Q: What does r²SCAN+rVV10 give for Cs2PbS2 [P21/c]?
A: The occupation n_5p per Cs atom is 5.9, the cesium 5p band centre (filled states only, valence band top at zero) is -8.48 eV, the occupation n_6s per Pb atom is 1.8, the lead 6s band centre (filled states only, valence band top at zero) is -7.24 eV, the occupation n_6p per Pb atom is 1.9 and the occupation n_3p per S atom is 5.0.

Task: estimate the r²SCAN result for Ca3Ni2Al2 [Pbcm].
Answer: E_f -0.29 eV per atom

Task: estimate the r²SCAN result for AgCO2N6 [P2/c].
Answer: Bader volume averaged over Ag sites 19.8 Å^3, Bader volume averaged over C sites 6.2 Å^3, Bader volume averaged over O sites 15.2 Å^3 and Bader volume averaged over N sites 10.4 Å^3

Q: What does r²SCAN+rVV10 and r²SCAN give for YAlTe3 [Ama2]?
A: The frequency of the most intense Raman mode is 82 cm-1, the area percentage of the strongest Raman peak is 22, the absolute Raman scattering efficiency of the strongest line is 1700 ×10⁻⁹ per cm per sr, the differential Raman cross section per unit volume summed over all lines is 7700 ×10⁻⁹ per cm per sr and the isotropic average of the electronic dielectric tensor is 6.66.

Task: estimate the r²SCAN result for CoNiGa2 [Fm-3m].
Answer: dNN(Co–Ga) 2.49 Å and dNN(Ni–Ga) 2.49 Å

Q: What does r²SCAN+U shifted to the HSE06 gap give for NaTl2Cr3F12 [C2/m]?
A: The long-wavelength index of refraction is 1.60, the optical dielectric constant is 2.57, the index of refraction n for 589 nm light is 1.62, the long-wavelength birefringence is 0.035, the birefringence at 589 nm is 0.037 and the Vd is 47.

Q: What does r²SCAN+rVV10 give for C9H14BrN [P21]?
A: The dNN(H–N) is 1.03 Å, the dNN(C–H) is 1.08 Å, the NN C–C separation is 1.39 Å and the dNN(H–Br) is 2.23 Å.

Q: What does AM05 give for Li3SbO4 [P-43n]?
A: The effective mass of electrons is 0.52 m0.